Simulation summary

r2SCAN meta-GGA gives Zn2SnGeP4 (space group I-4, No. 82) an elastic constant (C16) of -0.5 GPa.
r2SCAN meta-GGA predicts that intermetallic La2Au3Al6 (space group P-62m, No. 189) has an elastic constant (C11) of 151 GPa, an elastic constant (C12) of 55.9 GPa, an elastic constant (C13) of 78.4 GPa, an elastic constant (C33) of 107 GPa and an elastic constant (C44) of 37.3 GPa.
r2SCAN meta-GGA gives SrNiOS (space group P4/nmm, No. 129) an elastic constant (C11) of 142 GPa, an elastic constant (C12) of 129 GPa, an elastic constant (C13) of 17.6 GPa, an elastic constant (C33) of 125 GPa, an elastic constant (C44) of 10.7 GPa and an elastic constant (C66) of 99.9 GPa.
r2SCAN+rVV10 predicts that SrSb2F12 (space group P-1, No. 2) has an elastic constant (C11) of 67.6 GPa, an elastic constant (C12) of 13.4 GPa, an elastic constant (C13) of 14.2 GPa, an elastic constant (C22) of 55.7 GPa, an elastic constant (C23) of 17.4 GPa and an elastic constant (C33) of 44.8 GPa.